Calculated properties

HgCoC4N4Se4 in I-4 | TASK | magnetic moment: 3.00 μB/formula unit
Ba3ZnIn in P21/c | r2SCAN | magnetic moment: 0.23 μB/formula unit